Computed values

- orthorhombic niobium tungsten boride (NbWB) (space group Fmmm): r2SCAN unit cell volume (24 atoms) 309.8 Å³
- rhombohedral sodium bismuth zirconium oxide (NaBiZr2O6) (space group R3): MACE-MPA-0+D3(BJ) (machine-learned potential) volume of the conventional unit cell (hexagonal axes) 416.8 Å³, number of formula units Z 3
- hexagonal hafnium ruthenium nitride (HfRuN2) (space group P-6m2): PET-OMat-S (machine-learned potential) unit cell volume 44.14 Å³, number of atoms in the cell 4
- monoclinic VH4O2BrCl (space group Cm): PBEsol (remark: not the ground state) unit cell volume (Z = 2) 236.5 Å³
- triclinic ordered Ba2.5Ca1.5Cd (space group P1): HISS volume of the unit cell 489.0 Å³, number of atoms in the cell 10, volume per atom 48.90 Å³
- orthorhombic uranium rhenium carbide (UReC2) (space group Pnma): r2SCAN cell volume V (16 atoms) 197.3 Å³
- monoclinic Sc6CP2S3 (space group C2/m): r2SCAN volume of the conventional unit cell 416.6 Å³, number of atoms in the cell 24, volume per atom 17.36 Å³
- rhombohedral TaSi2P4 (space group R3m): r2SCAN+rVV10 volume of the unit cell (hexagonal axes) 808.9 Å³, number of atoms in the cell 42
- trigonal tantalum titanium tin carbide (TaTiSn2C4) (space group P3m1): LDA unit cell volume (Z = 1) 116.2 Å³, volume per atom 14.52 Å³
- B2 ruthenium aluminide (space group Pm-3m): PBEsol conventional cell volume 26.36 Å³, number of atoms in the cell 2
- Nb3V3O13 (space group Cm): r2SCAN unit cell volume 486.0 Å³, number of formula units Z 2
- orthorhombic Pd-Cu-Sn compound PdCuSn8 (space group C222): PET-OMat-S (machine-learned potential) unit cell volume 499.3 Å³, number of atoms in the cell 20, volume per atom 24.97 Å³
- orthorhombic GeSi2 (space group Imm2): r2SCAN volume of the conventional unit cell (12 atoms) 250.7 Å³
- Au3AsI (space group R-3m): r2SCAN+D4 unit-cell volume (hexagonal axes, Z = 12) 1714 Å³
- rhombohedral SrTiO3 (STO) (space group R-3c): r2SCAN conventional cell volume (hexagonal axes, 30 atoms) 359.3 Å³, volume per atom 11.98 Å³
- orthorhombic barium zinc tin sulfide (Ba2ZnSnS5) (space group Cmc2_1): r2SCAN+rVV10 unit cell volume 907.2 Å³, number of atoms in the cell 36, volume per atom 25.20 Å³
- Li3Ag3F5Br (space group P3m1): SevenNet-l3i5 (machine-learned potential) conventional cell volume 161.8 Å³, number of formula units Z 1
- triclinic Hf2TiS2Se4 (space group P-1): rVV10 volume of the unit cell 214.0 Å³, number of formula units Z 1, volume per atom 23.78 Å³
- Ba2Si5N8 (space group Pmn21): r2SCAN unit cell volume (Z = 2) 378.3 Å³
- orthorhombic Ba-Ag-Al compound Ba4Ag3Al (space group Pmm2): r2SCAN conventional cell volume 294.2 Å³, number of formula units Z 1, volume per atom 36.78 Å³
- K2Cu2SSe (space group Amm2): r2SCAN+D3(BJ)-ATM cell volume V 332.7 Å³, number of formula units Z 2
- hexagonal Pd2Ge: LDA conventional cell volume 129.7 Å³, number of formula units Z 3
- hexagonal promethium silver tin sulfide (Pm3AgSnS7) (space group P6_3): r2SCAN unit-cell volume (24 atoms) 546.5 Å³
- tetragonal YNi2B2C (yttrium nickel borocarbide) (space group I4/mmm): PBE unit cell volume 130.6 Å³, number of formula units Z 2, volume per atom 10.88 Å³